Calculated properties

Crystal  Space group  System  Theory  Remark  Result  experimental value
clinopyroxene MgGeO3  C2/c  Cl on O's site, site 8f at 0.12 0.26 0.12  r2SCAN with HSE06 band edges  -  unpaired electron number in the q = +1 state 0.00; unpaired electron number in the q = 0 state 1; unpaired electron number in the q = -1 state 0.00  -
Zn₂Sr₂As₃  C2/m, No. 12  -1.2% biaxial strain in the (001) plane  r2SCAN meta-GGA  -  calculated smallest direct gap 0.328 eV  -
BiMnSnO6  P42nm  (100) surface, ending in O over 2 O, BiMnSn, 2 O, O, O and 2 O, from the bulk band edges  r2SCAN meta-GGA  -  surface ionization energy 6.35 eV  -
amorphous Si82Ta12Y6 oxynitride with 25% N  -  -  HSE06 hybrid DFT  a learned potential made the glass  calculated energy gap including band tails 3.664 eV  -
CuAu₃  Pm-3m, No. 221  -  SCAN  -  calculated electronic band gap 0.00 eV  band gap 0 eV (ordered L1_2, metallic, no gap)
In₅Nb₂  -  slab model of the (100) surface, about 10 Å thick, with Ga for the outermost In  mBEEF  -  mean density of states in a window of roughly ±0.2 eV centred on EF 0.711 states/eV per atom  -
Li3Hg2In3Se8  P-4  -  DFT (PBEsol)  doubtful  mean clamped-ion dielectric constant 7.414; polarization-averaged long-wavelength refractive index 2.723  -
VCa₅N₅  Pbcm, No. 57  -  r2SCAN meta-GGA  -  energy above hull (E_hull) 0.0 meV per atom; cohesive energy 4.83 eV per atom; ρ 3.18 g/cm3  -